Compound, Symmetry, System, Theory, Theoretical energy gap [eV]
ZnNbVO6, Cm, -1% uniaxial strain along [100], M08-HX, 7.37
K5InMo4O16, C2/c, -, HSE06, 5.05
Mg3CdSe4, P-43m, -, G0W0 with spin-orbit coupling, 3.67
RbTlPdBr4, Pmmm, -, HSE06, 2.15
MnSnSe3, P2_1/m, -, HSE06, 0.00
CaPdPb, P-62m, -, HSE06, 0.00
BeInAl2AsSe4, P1, -, HSE06, 2.93
Sc7As3Te6, C2/m, -, r²SCAN+rVV10, 0.00
SrCaFe2O4, I4/mmm, -, HSE06, 0.00
AlGa3S6, P1, -, HSE06, 3.15
CrCo2Te4, C2/m, -, PBEsol+DMFT, 0.00
Ge2N2O, Cmc2_1, shear strain of +2.25% between the [100] and [010] directions, HSE06, 4.53